First-principles data

With PBE+D3(BJ), we obtain for a two-dimensional crystal of NbS2 (P63mc) (4-layer-thick film) a cleaving energy of 0.60 J m-2.
Calculations on InLu3O6 (R-3) with DFT-LDA yield a ρ_calc of 9.25 g/cc.
With r2SCAN+U, we obtain for Sr2CrMoO6 (I4/m) an E_f of -2.73 eV atom⁻¹.
Calculations on ordered Mg0.5Zn0.5O (P-6m2) ((0001) plane strained biaxially by -3%, remaining dimensions unchanged) with CHGNet 0.3.0 (machine-learned potential) yield a strain energy of 21.28 meV per atom and an average in-plane stress (tensile positive) of -10.90 GPa.
With DFT (PBEsol), we obtain for AlBP2 (P3m1) a C33 of 303.3 GPa, a C44 of 54.47 GPa, a VRH Poisson's ratio of 0.229, a hardness (Vickers, empirical estimate) of 10.80 GPa, a polycrystalline longitudinal sound velocity of 8.807 km/s and a S-wave velocity of the polycrystalline material of 5.221 km/s.
Calculations on CaNi5Si3 (Cmcm) with r2SCAN meta-GGA yield an E_f of -0.60 eV atom⁻¹.
With r2SCAN+rVV10, we obtain for GePb2SnTe4 (P4/mmm) a magnetization M of 0.00 μ_B/atom.
With r2SCAN meta-GGA, we obtain for SrSn3 (Pm-3m) a mean atomic volume of 28.4 Å^3/atom.
Calculations on La3Sr (Pm-3m) with r2SCAN meta-GGA yield a calculated Eg of 0.00 eV.
Calculations on LiGaGe (F-43m) (on the lattice of LiAlGe) with DFT (PBEsol) yield a ⟨dNN⟩ of 2.579 Å and a mean Ga-site bond distance (CN = 4) of 2.579 Å.
Calculations on IMnO6Rb (P312) with a test of r2SCAN's magnetic order (no splitting calculated) yield a HSE06 mean altermagnetic band splitting of 0.000 eV.
Calculations on Ba2CeLuO6 (Pm) with r2SCAN meta-GGA yield a magnetization M of 0.00 μ_B/atom.
With DFT (PBE), we obtain for AuInPtSn (P3m1) a mean atomic volume of 22.0 Å^3/atom.
With r2SCAN+rVV10, we obtain for Po6Rb2Tl (P4/mmm) a mean atomic volume of 42.5 Å^3/atom.
With PET-OMAD-S (machine-learned potential), we obtain for AlCuTi2 (P4/mmm) a mean atomic volume of 14.7 Å^3/atom.
Calculations on O3SrTe (P21/m) with r2SCAN meta-GGA yield a ρ_calc of 5.28 g/cc, a signed distance to the hull of all other phases (positive above) of 32 meV per atom and an atomization energy per atom of 4.59 eV atom⁻¹. In the lab, O3SrTe (phase not stated) shows a density of 4.82 g/cm³.